{"formula": "InHgBi₂Sb₂", "sg": "Pm, no. 6", "xc": "DFT-PBEsol", "V/N [Å^3/atom]": 29.4}
{"formula": "C₂Cl₄N₃P", "sg": "Cmcm, no. 63", "xc": "HSE06+D3", "distance from N to its farthest first-shell neighbor [Å]": 1.332}
{"formula": "Zr₂MgAl", "sg": "Cmmm, no. 65", "case": "constrained to the Zr₂ZnAl lattice", "xc": "DFT-r2SCAN", "electron-phonon mass enhancement parameter λ": 0.451, "electron mean free path (EMFP) at 300 K [nm]": 4.782}
{"formula": "Tl₂BaThS₄", "sg": "P2/m, no. 10", "xc": "r2SCAN+rVV10", "electron effective mass for density of states calculations [m_e]": 2.7, "conduction band effective density of states Nc at 300 K [cm^-3]": 1.1e+20, "energy distance from the lowest conduction band to the next [eV]": 0.26, "hole effective mass mh* [m_e]": 0.48, "hole DOS effective mass [m_e]": 0.50, "effective density of states in the valence band at 300 K [cm^-3]": 8.9e+18}
{"formula": "film of SrPd₂(111) [Fd-3m] on CuAlS₂(103) [I-42d]", "xc": "r2SCAN+rVV10", "remark": "this method failed a lab check: work of separation", "work per unit area to separate the interface into two free surfaces [J m-2]": 1.73}
{"formula": "ordered NiGa₀.₅Al₁.₅", "sg": "P-4m2, no. 115", "xc": "DFT-r2SCAN", "PDOS(EF) of nickel 3d orbitals per eV per atom of Ni": 0.36, "PDOS(EF) of gallium 4s orbitals per eV per atom of Ga": 0.043, "PDOS(EF) of gallium 4p orbitals per eV per atom of Ga": 0.38, "PDOS(EF) of aluminum 3p orbitals per eV per atom of Al": 0.34}
{"formula": "K₂ZnGeCl₆", "sg": "R3, no. 146", "case": "+3% biaxial strain parallel to (10-10)", "xc": "DFT-r2SCAN", "lowest optical phonon frequency at Γ (imaginary shown as negative) [cm⁻¹]": 29.49}
{"formula": "Ni₇Zn₂Ga₃", "sg": "Fmmm, no. 69", "xc": "DFT-r2SCAN", "Ga 4p electron count per atom (filled states)": 2.8, "mean energy of the filled gallium 4p states measured from the Fermi level [eV]": -4.37}
{"formula": "SnSc₂Te₄", "sg": "R3m, no. 160", "xc": "SevenNet-l3i5 (machine-learned potential)", "remark": "doubtful: it includes the strain energy of another functional's geometry", "formation energy from the elements [eV/atom]": -0.90}
{"formula": "Sc2Rh5Sb", "sg": "Pbam", "xc": "DFT-r2SCAN", "mean formation energy of a set of vacancies [eV]": 1.93}
{"formula": "GeSb2Te4", "sg": "R3m", "case": "N on Te's site, site 3a at 0 0 0.11", "xc": "DFT-HSE06", "(0/-1) defect level above the top of the valence band [eV]": 0.00, "(0/-1) defect level below the bottom of the conduction band [eV]": 0.40}
{"formula": "InHfS₂", "sg": "R-3m, no. 166", "xc": "DFT-r2SCAN", "hyperbolic window width [eV]": 1.12, "average interband ε₂ between 800 and 2500 nm": 14}